DFT results

monoclinic TlCu₃O₂ in P2, monoclinic by HSE -> calculated E_gap 0.8 eV
ZrS₂, substitutional Se impurity at the S site (Se_{S}) in a sheet, doped with 3.12% selenium by GGA-PBEsol -> ionization energy 6.3 eV
orthorhombic Bi₂₄Nb₂O₄₁ in P222, orthorhombic by r²SCAN -> maximum electromechanical coupling coefficient k_t² 0.6 %, highest longitudinal piezoelectric charge constant 11.3 pC/N, maximum longitudinal piezoelectric stress coefficient 0.49 C/m2, highest e31,f of a substrate-clamped film 1.44 C/m2, piezoelectric voltage coefficient g_33 along the direction of its maximum 23.1 mV m/N, largest ratio of the squared effective piezoelectric coefficient e31,f to the absolute permittivity 3.2 GPa
tetragonal Ba₃NiO₅ in I4/mcm, tetragonal by r2SCAN+U -> calculated VBM-to-CBM gap of the insulating spin channel 4.89 eV
tetragonal Ba₃Sc₂O₆(103) slab in I4/mmm, tetragonal, top layer Ba, then 2 O by r²SCAN -> surface formation energy 1.0 J/m^2
tetragonal CaAg₆Sn₂ in P4/mmm, tetragonal by rev-vdW-DF2 -> density of states within about 0.2 eV of the Fermi energy 0.300 states/eV per atom
MgPtIn in I4mm by SevenNet-l3i5 (machine-learned potential) -> ΔH_f -0.6 eV atom⁻¹
tetragonal Ca₂Pd₄CuSb₃ in P-4m2, tetragonal by r²SCAN -> atomic volume 21 Å^3/atom
Mo2IrNiCu2Al2 in P-4m2 by GGA-PBEsol (remark: without LO-TO splitting) -> highest optical phonon frequency at Γ 336 cm-1
monoclinic PbYbF₇ in P2₁, monoclinic by r²SCAN -> separation of the two highest valence bands in the VBM spin channel 0.00 eV, depth of the opposite-spin valence-band top below the VBM 0.99 eV
orthorhombic ScZr₂In₃ in Cmmm, orthorhombic, -3.6% isotropic strain within the (010) plane by GGA-PBEsol -> atomic volume 21 Å^3/atom
orthorhombic Sn₄SiGe₃ in Pmm2, orthorhombic, [001]–[100] shear strain: +2.25% by PET-MAD-S 1.6 (machine-learned potential) -> elastic strain energy 1.297 meV atom⁻¹, shear stress τ 0.706 GPa